First-principles data

According to r2SCAN+D3(BJ), Zr2V2SSe7 (space group P3m1) has a unit-cell volume of 270.7 Å³, a number of formula units Z of 1 and a volume per atom of 22.56 Å³.
At the GGA-PBE level, orthogersdorffite (nickel arsenic sulfide) shows a unit cell volume of 185.5 Å³, a number of formula units Z of 4 and a volume per atom of 15.46 Å³.
According to HSE06+D3, RbLiTe (space group P4/nmm) has a unit cell volume of 177.0 Å³, a number of atoms in the cell of 6 and a volume per atom of 29.50 Å³.
According to PET-MAD-S 1.6 (machine-learned potential), CsRbCd2F6 (space group Fm-3m) has a unit cell volume of 701.0 Å³ and a number of atoms in the cell of 40.
According to r2SCAN+D4, RhTeI (space group F-43m) has a unit cell volume (Z = 16) of 1404 Å³.
At the r²SCAN level, Cu3Ag (space group P21/m) shows a cell volume of 103.8 Å³ and a number of formula units Z of 2.
At the r²SCAN level, NbRh2Zn (space group I4/mmm) shows a unit cell volume of 116.5 Å³ and a number of formula units Z of 2.
According to PET-OMat-S (machine-learned potential), MnFeNi2 (space group I-4m2) (remark: not the ground state) has a cell volume V of 88.33 Å³, a number of formula units Z of 2 and a volume per atom of 11.04 Å³.
At the r²SCAN level, Li7Cu (space group Cmmm) shows a cell volume V (16 atoms) of 291.5 Å³ and a volume per atom of 18.22 Å³.
According to r2SCAN+U, Ag5CoF8 (space group I-4) has a cell volume V (Z = 2) of 365.4 Å³.
At the r²SCAN level, Hf4N3 (space group I4/mmm) shows a volume of the conventional unit cell (Z = 2) of 185.2 Å³.
According to r²SCAN, VMoC2 (space group R3m) has a conventional cell volume (hexagonal axes, 12 atoms) of 116.2 Å³ and a volume per atom of 9.682 Å³.
At the r²SCAN level, NaSrCaGeN3 (space group C2/m) shows a cell volume V of 427.0 Å³, a number of formula units Z of 4 and a volume per atom of 15.25 Å³.
At the MACE-MPA-0 (machine-learned potential) level, GeSi2 (space group C2/m) shows a cell volume V of 255.5 Å³ and a number of atoms in the cell of 12.
At the DFT-LDA level, CaAsS3 (space group R-3) shows a unit cell volume (hexagonal axes) of 689.7 Å³ and a number of formula units Z of 6.
At the r²SCAN level, Sc3IrPd2Al3 (space group P-62m) shows a cell volume V of 158.0 Å³ and a number of formula units Z of 1.